First-principles data

Calculations on U2RuGa8 (space group P4/mmm) with r²SCAN yield a largest spin moment within a sphere of 2.21 μB.
Calculations on NaFe(SeO3)2 (space group Pnma) with r²SCAN+U yield a largest spin moment within a sphere of 4.00 μB, a mean spin splitting in the top 1 eV of filled states of 0.013 eV, a mean spin splitting in the bottom 1 eV of empty states of 0.00 eV and a best other order less best altermagnet of 0.5 meV per magnetic atom.
Calculations on Nb6FeSn (space group Pm-3) with r²SCAN yield a largest spin moment within a sphere of 2.76 μB.
With r²SCAN+U, we obtain for Sr2NiTeO6 (space group P21/c) a largest spin moment within a sphere of 1.72 μB and a best other order less best altermagnet of -0.8 meV per magnetic atom.
With r²SCAN, we obtain for Ti2Ta6V (space group C2/m) a largest spin moment within a sphere of 1.64 μB.
With r²SCAN, we obtain for Pu2Pt2In (space group P4/mbm) a largest spin moment within a sphere of 4.80 μB and a best other order less best altermagnet of -54 meV per magnetic atom.
With r²SCAN, we obtain for K2AgCaF6 (space group P4/mmm) a largest spin moment within a sphere of 0.54 μB.
With r²SCAN, we obtain for CaLa2Y4 (space group R-3m) a largest spin moment within a sphere of 0.44 μB.
Calculations on Ba2MnHfSe5 (space group Cmc2_1) with r²SCAN+rVV10 yield a largest spin moment within a sphere of 4.14 μB and a best other order less best altermagnet of -37 meV per magnetic atom.
Calculations on K3AgNi2F9 (space group C2/m) with r²SCAN+U yield a largest spin moment within a sphere of 1.68 μB.
With r²SCAN+U, we obtain for Li2NiP2O7 (space group P21) a largest spin moment within a sphere of 1.73 μB, a mean spin splitting in the top 1 eV of filled states of 0.022 eV, a mean spin splitting in the bottom 1 eV of empty states of 0.004 eV and a best other order less best altermagnet of 0.3 meV per magnetic atom.
With r²SCAN, we obtain for Ti3V3Ga2 (space group R32) a largest spin moment within a sphere of 1.38 μB.
With r²SCAN+rVV10, we obtain for K2TcI2Br4 (space group C2/m) a largest spin moment within a sphere of 2.21 μB.
Calculations on Sc2ZrGa4 (space group Immm) with r²SCAN yield a largest spin moment within a sphere of 0.18 μB.
With r²SCAN, we obtain for In2AlCrS6 (space group C2/c) a largest spin moment within a sphere of 2.76 μB.
Calculations on SrCoAs2 (space group P4/nmm) with r²SCAN yield a largest spin moment within a sphere of 1.13 μB.